DFT results

We ran DFT (r2SCAN) on Hf3Sb2TcZr3 in P-62m and found that its magnetic moment is 0.00 μB per formula unit. We ran r2SCAN+D4 on AsGeSe in C2/m and found that its magnetic moment is 0.00 μB/formula unit. We ran DFT (r2SCAN) on MgO2Zn in P63/mmc and found that its total magnetic moment is 0.00 μB per formula unit. When CdRh2Se4 in Fd-3m is calculated with DFT (r2SCAN), the total spin moment is 0.00 μB/formula unit. When CoMoSe4 in P3m1 is calculated with r2SCAN+rVV10, the total magnetic moment is 0.00 μB per formula unit. We ran hybrid DFT (HSE06) on Th3As4 in I-43d and found that its net magnetic moment is 0.00 μB per formula unit. When Hf7N8 in P-1 is calculated with r2SCAN+rVV10, the net magnetic moment is 0.00 μB per formula unit. We ran r2SCAN+U on LaNiO3 in P4/mbm and found that its magnetic moment is 1.0 μB/formula unit. When Ti5In4Al in P4/mmm is calculated with DFT (PBEsol), the magnetic moment is 0.00 μB per formula unit. We ran DFT (r2SCAN) on Rh5Ge3 in Pbam and found that its magnetic moment is 0.00 μB per formula unit. When C2Na2O5 in Imm2 is calculated with hybrid DFT (HSE06), the net magnetic moment is 0.00 μB per formula unit. When As2Be2LiNa in P-3m1 is calculated with DFT (r2SCAN), the magnetic moment per formula unit is 0.00 μB. We ran DFT (r2SCAN) on Cu23Sn6 in Fm-3m and found that its total magnetic moment is 0.00 μB per formula unit. We ran DFT (PBEsol) on Heusler TiCo2Mn in Fm-3m and found that its total magnetic moment is 4.94 μB/formula unit. When Ta11Ru6Hg2 in Cmmm is calculated with DFT (r2SCAN), the total spin moment is 0.00 μB/formula unit. When Os2U in Fd-3m is calculated with DFT (PBEsol), the total spin moment is 1.28 μB/formula unit. When Cr3Fe3Sn2 in P-6m2 is calculated with revTPSS (remark: another spin order may be lower), the magnetic moment per formula unit is 7.11 μB. When K2BiRuO6 in Fm-3m is calculated with DFT (r2SCAN) (remark: doubtful; another spin order may be lower), the magnetic moment is 1.07 μB/formula unit. We ran DFT (r2SCAN) on RhSi in P21/c and found that its magnetic moment is 0.00 μB/formula unit. When HNa4P4Pd2 in P4/mnc is calculated with r2SCAN+rVV10, the magnetic moment is 0.00 μB/formula unit. We ran r2SCAN+rVV10 on La4Te3 in C2/m and found that its net magnetisation per formula unit is 0.00 μB. When B4Hf3ReTaW in Pm is calculated with DFT (r2SCAN), the magnetic moment is 0.00 μB per formula unit. When InO3Ti in Cmc21 is calculated with r2SCAN+U, the total magnetic moment is 0.00 μB per formula unit. We ran r2SCAN+rVV10 on CuLu2O14S2Te2 in P-1 and found that its total spin moment is 0.00 μB/formula unit.